Simulation summary

[r2SCAN+rVV10] HfRh₄In₃ intermetallic [I4/mmm, tetragonal]: total magnetic moment = 0.00 μB/formula unit
[r2SCAN] potassium bromide (K₂Br) [P6₃/mmc, hexagonal]: total magnetic moment = 0.00 μB/formula unit
[r2SCAN+D4] Ta3O7F [Cmmm]: total magnetic moment = 0.00 μB/formula unit
[r2SCAN+rVV10] potassium mercury tin fluoride (K₂Hg₃Sn₂F₁₂) [C2/m, monoclinic]: total magnetic moment = 0.00 μB/formula unit